When Na2GeSe3 (Cc) is calculated with r²SCAN+rVV10, the volume of the conventional unit cell (24 atoms) is 662.4 Å³.
When CsKH2 (P4/mmm) is calculated with PET-OMAD-S (machine-learned potential), the volume of the conventional unit cell (4 atoms) is 107.4 Å³.
When Ga2InBSb4 (Pm) is calculated with HSE06, the volume of the conventional unit cell is 219.0 Å³ and the number of formula units Z is 1.
We ran r2SCAN on MoP (P-6m2) and found that its volume of the conventional unit cell (Z = 1) is 28.84 Å³.
When NaH (Fm-3m) is calculated with PBE, the volume of the conventional unit cell (8 atoms) is 112.7 Å³ and the volume per atom is 14.08 Å³.
When NiVBaAsP (C2221) is calculated with PBEsol, the volume of the conventional unit cell (Z = 4) is 389.9 Å³ and the volume per atom is 19.49 Å³.
When NiRb2S2 (Immm) is calculated with r2SCAN, the volume of the conventional unit cell is 248.7 Å³ and the number of atoms in the cell is 10.
When InAg2Ca3 (P4/mmm) is calculated with PBEsol, the volume of the conventional unit cell (Z = 1) is 151.1 Å³ and the volume per atom is 25.18 Å³.
We ran r2SCAN on Cu2CdGeS4 (I-42m) and found that its volume of the conventional unit cell (16 atoms) is 316.5 Å³ and its volume per atom is 19.78 Å³.
We ran r2SCAN on Sn4Pb3Rh3 (Im-3m) and found that its volume of the conventional unit cell (40 atoms) is 884.4 Å³ and its volume per atom is 22.11 Å³.
We ran PBE+D3(BJ) on ordered NbSe1.25Te0.75 (P3m1) and found that its volume of the conventional unit cell (12 atoms) is 272.4 Å³.
We ran PBEsol on Sr (P63/mmc) and found that its volume of the conventional unit cell is 208.4 Å³ and its number of atoms in the cell is 4.
We ran PBE on SnNi4Si3 (R3) and found that its volume of the conventional unit cell (hexagonal axes) is 311.3 Å³ and its number of formula units Z is 3.
We ran AM05 on wurtzite AlSb and found that its volume of the conventional unit cell is 118.6 Å³ and its number of atoms in the cell is 4.
When ordered PbSi1.5Ge2.5 (I-4m2) is calculated with PET-MAD-S 1.6 (machine-learned potential), the volume of the conventional unit cell (20 atoms) is 504.7 Å³.
We ran optPBE-vdW on CuSr (P63/mmc) and found that its volume of the conventional unit cell (8 atoms) is 250.8 Å³.
When Zr2B3 (Cmcm) is calculated with HSE06, the volume of the conventional unit cell (Z = 4) is 228.8 Å³.
When B2 NiTi (Pm-3m) is calculated with EAM (force field), the volume of the conventional unit cell is 28.30 Å³ and the number of atoms in the cell is 2.
When TiBaS3 (Pm-3m) is calculated with LDA, the volume of the conventional unit cell (Z = 1) is 105.0 Å³.
When TiBr2 (P-3m1) is calculated with vdW-DF-cx, the volume of the conventional unit cell is 71.55 Å³, the number of formula units Z is 1 and the volume per atom is 23.85 Å³.
We ran PBEsol on MgRbH2F (P4/mmm) and found that its volume of the conventional unit cell (5 atoms) is 67.23 Å³.
When Bi3PoCl7 (P3m1) is calculated with r²SCAN+rVV10, the volume of the conventional unit cell (11 atoms) is 363.3 Å³ and the volume per atom is 33.03 Å³.
When β′-ZnCu is calculated with PBE, the volume of the conventional unit cell is 25.94 Å³ and the number of atoms in the cell is 2.
We ran r²SCAN+SOC on rock-salt GaP (Fm-3m) and found that its volume of the conventional unit cell is 134.0 Å³ and its number of formula units Z is 4.